Calculated properties

tetragonal intermetallic CoRhAl2 (#123) / r2SCAN / atomic volume: 12.3 Å³/atom
tetragonal BaMnAgAs2 (barium manganese silver arsenide) (#119) / r2SCAN / Mn magnetic moment: 4.04 μ_B / As magnetic moment: -0.13 μ_B